First-principles data

[GGA-PBE] MoN (molybdenum mononitride) (I4/mmm): volume of the conventional unit cell (Z = 4) = 96.84 Å³
[r2SCAN+rVV10] Al2Sn2O5 (P-1): volume of the conventional unit cell = 894.2 Å³, number of formula units Z = 8